Calculations on LaZrAs2 (space group R-3m) with r2SCAN meta-GGA yield a density of 6.48 g/cc, an E_compound − E_competing phases of 31 meV per atom, an atomization energy per atom of 5.39 eV per atom and a DOS at the Fermi level of 0.44 per eV per atom.

With r2SCAN meta-GGA, we obtain for bixbyite-type Tm2S3 an enthalpy of formation of -2.4 eV per atom.

With r2SCAN+rVV10, we obtain for a Cu3TaS4(110)/AlAs(110) junction a minimum atom–atom distance between film and substrate of 2.31 Å.

With r2SCAN meta-GGA, we obtain for lanthanum rhodium boride (LaRh3B2) (space group P6/mmm) a mean on-site force constant Φii of La of 100 N/m, a mean on-site force constant Φii of Rh of 172 N/m and a mean on-site force constant Φii of B of 119 N/m.

Calculations on LaRh(BO3)2 (space group R-3) with r2SCAN meta-GGA yield an EFG tensor eigenvalue Vzz for B of 2.73 ×10²¹ V/m², an asymmetry parameter η of the B EFG tensor of 0.00, an abs(CQ) for B of 2.68 MHz, a frequency of the uppermost B NQR line of 1.34 MHz, an EFG tensor eigenvalue Vzz for O of 7.66 ×10²¹ V/m² and an asymmetry parameter η of the O EFG tensor of 0.88.

Calculations on yttrium silver telluride (YAgTe2) (space group R-3m) with r2SCAN+rVV10 shifted to the HSE06 gap yield a theoretical absorption onset relative to the band gap of 1.01 eV, a photon energy hν at the 10 per micron onset of direct absorption of 2.81 eV, an absorption coefficient at 589 nm from direct transitions of 0.024 per μm and a η_max of an ideal 0.5 μm thick solar cell (direct transitions only) of 5.3 %.

With r2SCAN meta-GGA, we obtain for Ti3TaFe intermetallic (space group C2/m) a closest Ti–Fe contact distance of 2.50 Å and a closest Ti–Ta contact distance of 2.82 Å.

Calculations on C14H18N4Se2 (space group P-1) with r2SCAN+rVV10 yield an electron density-of-states effective mass of 8.3 mₑ, a conduction band effective density of states Nc at 300 K of 6.1e+20 cm^-3, a splitting between the lowest and second-lowest conduction bands of 0.01 eV, a hole effective mass mh* of 6.5 mₑ, a hole DOS mass mdh of 6.9 mₑ and a NV (300 K) of 4.6e+20 cm^-3.

Calculations on La3Zn4Al4 intermetallic (space group Immm) with r2SCAN meta-GGA yield a net magnetization of 0.031 T and a DOS spin polarization at EF of -5 %.

Calculations on Na3FeSiO7C (space group P21/m) with r2SCAN+U yield an EFG tensor eigenvalue Vzz for Fe of -3.78 ×10²¹ V/m², an asymmetry parameter η of the Fe EFG tensor of 0.84, an EFG tensor eigenvalue Vzz for Si of 0.71 ×10²¹ V/m², an asymmetry parameter η of the Si EFG tensor of 0.17, an EFG tensor eigenvalue Vzz for C of 2.98 ×10²¹ V/m² and an asymmetry parameter η of the C EFG tensor of 0.04.

With r2SCAN meta-GGA, we obtain for Ti2Mo2C3N (space group R-3m) (on the lattice of Ti2Cr2C3N) an average nearest-neighbor distance of 2.064 Å and an average nearest-neighbor distance at the 6-coordinate Mo site of 2.103 Å.

With r2SCAN meta-GGA, we obtain for Ba2ZrVS6 (space group Fm-3m) a real part of the dielectric function at 633 nm of 7.9 and an imaginary dielectric function ε2(633 nm) of 6.0.

With r2SCAN meta-GGA, we obtain for the (11-21) surface of Fe8Co3Ni (space group P-3m1) a surface energy γ of 2.7 J/m^2.

With r2SCAN meta-GGA, we obtain for Zr2Rh (space group I4/mmm) a Zr-4d N(EF) per eV per Zr atom of 0.62 and a Rh-4d N(EF) per eV per Rh atom of 0.59.

With r2SCAN+rVV10, we obtain for Ge25S5Se70 glass (remark: a learned potential made the glass) a density of 3.960 g/cc, a modulus of elasticity of 11.950 GPa, an average number of nearest neighbors per atom of 2.507, a bond length (mean) of 2.364 Å and a formation energy relative to the pure elements of -0.149 eV per atom.

Calculations on NbVO5 (space group Pnma) with r2SCAN meta-GGA yield a mean atoms-in-molecules (AIM) basin volume for Nb of 9.0 Å3, a mean atoms-in-molecules (AIM) basin volume for V of 7.8 Å3 and a mean atoms-in-molecules (AIM) basin volume for O of 17.3 Å3.